Computed values

triclinic C₁₀H₁₀CdI₂N₁₀ (space group #2) was studied in r2SCAN+rVV10, where its V_zz at the Cd nucleus equals 2.42 ×10²¹ V/m² and its η_Q(Cd) equals 0.58.
Within r2SCAN+rVV10, orthorhombic C₆HF₃N₄ (space group #19) is found to have a V_zz at the H nucleus of 2.74 ×10²¹ V/m², a η_Q(H) of 0.15, a H NQCC (absolute value) of 0.189 MHz and a max. NQR freq. (H) of 0.149 MHz.
Y2NiCu3Ge4 (space group P-4m2) was studied in DFT (r2SCAN), where its V_zz at the Y nucleus equals 2.34 ×10²¹ V/m², its η_Q(Y) equals 0.22, its V_zz at the Ni nucleus equals -0.19 ×10²¹ V/m², its η_Q(Ni) equals 0.00, its Ni NQCC (absolute value) equals 0.757 MHz and its max. NQR freq. (Ni) equals 0.378 MHz.
orthorhombic NiIr₂Ge (space group #69) was studied in DFT (r2SCAN), where its V_zz at the Ni nucleus equals -1.61 ×10²¹ V/m², its η_Q(Ni) equals 0.95, its Ni NQCC (absolute value) equals 6.32 MHz, its max. NQR freq. (Ni) equals 3.61 MHz, its V_zz at the Ge nucleus equals 1.53 ×10²¹ V/m² and its η_Q(Ge) equals 0.67.